* inverse Heusler CoMn₂Si: PBEsol total magnetic moment per atom 0.75 Bohr magnetons per atom
* NaO₅PtV (C2/c, no. 15): r2SCAN total magnetic moment per atom 0.02 Bohr magnetons per atom
* Ag₆Co (R3̄m, no. 166): LDA total magnetic moment per atom 0.23 Bohr magnetons per atom
* infinite-layer LaNiO₂, under 5 GPa: vdW-DF-cx total magnetic moment per atom 0.00 Bohr magnetons per atom
* Cu2(SO4)3 (C2/c): r2SCAN total magnetic moment per atom 0.00 Bohr magnetons per atom
* Bi₇Fe₃O₂₁Ti₃ (Cm, no. 8): r2SCAN+U total magnetic moment per atom 0.00 Bohr magnetons per atom
* rhombohedral bismuth ferrite: r2SCAN+U total magnetic moment per atom 0.00 Bohr magnetons per atom; vs expt.: BiFeO3 (perovskite): saturation moment per atom = 0.01 μB (in a saturating field, 5 K, weak ferromagnetism of canted antiferromagnet, epitaxial film, SQUID magnetometry)
* B₂VZr₂ (P4/mbm, no. 127): r2SCAN total magnetic moment per atom 0.00 Bohr magnetons per atom
* Br₅KTc (P1̄, no. 2): r2SCAN+rVV10 total magnetic moment per atom 0.00 Bohr magnetons per atom
* Li₄O₆RuZr (C2, no. 5): r2SCAN total magnetic moment per atom 0.00 Bohr magnetons per atom
* O₄TiV₂ (Ama2, no. 40): r2SCAN+U total magnetic moment per atom 0.00 Bohr magnetons per atom
* B₄Bi₄O₁₄ (P1̄, no. 2): r2SCAN total magnetic moment per atom 0.05 Bohr magnetons per atom